DFT results

At the r2SCAN level, potassium silver neptunium sulfide (KAgNpS₃) (space group Cmcm) shows a net moment of 0.50 μB per atom.